DFT results

wurtzite AlSb (P63mc), +1.5% biaxial strain in the (0001) plane; DFT-r2SCAN; energy relative to the unstrained cell 5.231 meV/atom; mean in-plane stress, positive in tension 1.840 GPa
LiCuV2O6 (R3); r²SCAN+U; volume 9.8 Å³/atom
Ta-Au compound TaAu$_2$ (#191); PET-OMAD-S (machine-learned potential); lowest optical phonon at the zone centre (negative if imaginary) 44.64 cm⁻¹
2H-AlCuO$_2$ (#194); r²SCAN+U; density 5.12 g/cm³; energy above competing phases -43 meV/atom [experiment: AlCuO2 (delafossite, R-3m): density = 5.06 g/cm³]
AgBC4N4 (P-43m), -0.8% biaxial strain in the (001) plane; PET-OMat-S (machine-learned potential); volume 19.1 Å³/atom
Ti-Ta-Cr-Mo compound Ti$_4$Ta$_4$CrMo (#2); DFT-PBEsol; longitudinal speed of sound in a polycrystal 4.744 km/s; transverse speed of sound in a polycrystal 2.261 km/s; elastic Debye temperature 299.2 K
copper chromium bromide Cu$_2$CrBr$_6$ (#15); r²SCAN+U+rVV10; nearest neighbours (Cu–Br) 2.35 Å; nearest neighbours (Cr–Br) 2.50 Å
hexagonal YGaO3 (P63cm); DFT-HSE06; lattice thermal conductivity along a at 300 K by the Boltzmann equation in HSE06 8.75 W/(m K); lattice thermal conductivity along b at 300 K by the Boltzmann equation in HSE06 8.75 W/(m K); lattice thermal conductivity along c at 300 K by the Boltzmann equation in HSE06 13.48 W/(m K); free path beyond which half of the heat is carried at 300 K by the Boltzmann equation in HSE06 89.9 nm; mean lattice thermal conductivity with one isotope of each element at 300 K by the Boltzmann equation in HSE06 10.43 W/(m K); share of the heat-carrying phonons' scattering that is by four-phonon collisions at 300 K by the Boltzmann equation in HSE06 4.0 %
cubic AlN (#216); DFT-r2SCAN; isochoric specific heat at 298 K 0.724 J/(g K)
PbBa$_4$SeI$_2$ (#10), -1.5% biaxial strain in the (001) plane; WC; volume 40.7 Å³/atom
TeSe$_5$ (#5); r²SCAN+rVV10 and r²SCAN; strongest Raman line 210 cm-1; strongest Raman line percent of area 42; strongest Raman line efficiency 81000 ×10⁻⁹ per cm per sr; total Raman efficiency 190000 ×10⁻⁹ per cm per sr; mean electronic permittivity 12.86
cesium niobium oxide Cs$_3$NbO$_8$ (#121); DFT-HSE06; volume 19.6 Å³/atom
Rb$_2$GeTe$_3$ (#12); r²SCAN+rVV10; volume 40.9 Å³/atom
Ag$_3$AsS$_4$ (#121); DFT-r2SCAN; electron effective mass 0.18 m_e
yttrium aluminum nitride YAl$_3$N$_4$ (#221); LC-ωPBE; calculated band gap 8.21 eV
AgCuPtO4 (Imma); r²SCAN+U; spin polarisation at Fermi level 84 %
L12 Pt$_3$Zr; DFT-r2SCAN; permittivity at 633 nm (ε1) 12; permittivity at 633 nm (ε2) 37
Ti$_6$CO$_2$ (#162); DFT-PBEsol; volume 12.1 Å³/atom
Cs3Ca2I2Br5 (I4/mmm); r²SCAN shifted to the HSE06 gap+SOC; refractive index at 589 nm (across c) 1.78; refractive index at 589 nm (along c) 1.80
CaC2 (I4/mmm), -2.4% biaxial strain in the (110) plane; DFT-PBEsol; strain normal to the (110) plane 0.841 %
W$_3$CuY$_4$Sr$_8$O$_{24}$ (#139); r²SCAN+U+rVV10; volume 14.2 Å³/atom
CrP$_4$O$_{12}$ (#15); r²SCAN+U; energy above hull 74 meV/atom; density 2.82 g/cm³
cubic ScF$_3$(110) with a tetragonal PaAs$_2$(001) overlayer, lattice match 2; r²SCAN+rVV10 (remark: this method failed a lab check: work of separation); work of separation 0.729 J/m²
lithium niobium chloride LiNb$_6$Cl$_{19}$ (#51), oxygen on the chlorine site, site 4j at 0.05 0.5 0.34; DFT-HSE06; transition level above valence band (+1/0) 0.06 eV; transition level below conduction band (+1/0) 1.62 eV; transition level above valence band (0/-1) 1.21 eV; transition level below conduction band (0/-1) 0.47 eV